Calculations on Rb2SCl4Br2 (I4/mmm) with HSE06 yield a unit cell volume of 542.1 Å³ and a number of formula units Z of 2. With MACE-MPA-0 (machine-learned potential), we obtain for YAgSSe (Cmm2) a unit cell volume (Z = 4) of 374.5 Å³. Calculations on tetragonal MgBr2 (P42/mnm, #136) with PBEsol+D3(BJ)-ATM yield a unit cell volume (6 atoms) of 152.4 Å³. Calculations on monoclinic CeSbOSe2 (P21/m, #11) with r²SCAN yield a unit cell volume (Z = 2) of 239.0 Å³ and a volume per atom of 23.90 Å³. Calculations on tetragonal PtIr (I41/amd, #141) with PBEsol yield a unit cell volume (Z = 4) of 116.1 Å³. With PBEsol, we obtain for RuAl5 (P-3m1) a unit cell volume of 92.69 Å³ and a number of formula units Z of 1. With r²SCAN, we obtain for cubic Rh6Hf2H (Fm-3m, #225) a unit cell volume of 487.4 Å³, a number of atoms in the cell of 36 and a volume per atom of 13.54 Å³. Calculations on VO(SO4)·3H2O (P21/c) with r²SCAN+U+rVV10 yield a unit cell volume of 604.2 Å³, a number of atoms in the cell of 64 and a volume per atom of 9.440 Å³. With PBEsol, we obtain for LaTaN2O (Pbcm) a unit cell volume (Z = 4) of 259.2 Å³. Calculations on tetragonal Sn2CdMgAs4 (I-4, #82) with r²SCAN+rVV10 yield a unit cell volume of 442.2 Å³, a number of formula units Z of 2 and a volume per atom of 27.64 Å³. Calculations on tetragonal GeZrO3 (P4mm, #99) with optB88-vdW yield a unit cell volume of 71.53 Å³ and a number of formula units Z of 1. Calculations on tetragonal SnBeAg2Te4 (I-42m, #121) with r²SCAN yield a unit cell volume (16 atoms) of 485.6 Å³. Calculations on triclinic Hg2Cd4S4TeSe (P1, #1) with LDA yield a unit cell volume (Z = 1) of 316.5 Å³. Calculations on AuIn3As2S2 (P-4m2) with LDA yield a unit cell volume (8 atoms) of 201.7 Å³. With r²SCAN, we obtain for orthorhombic InCd12Na (Ima2, #46) a unit cell volume of 1333 Å³, a number of atoms in the cell of 56 and a volume per atom of 23.81 Å³. Calculations on rhombohedral GaInLu2O6 (R3, #146) with SevenNet-l3i5 (machine-learned potential) yield a unit cell volume (hexagonal axes) of 378.1 Å³, a number of atoms in the cell of 30 and a volume per atom of 12.60 Å³.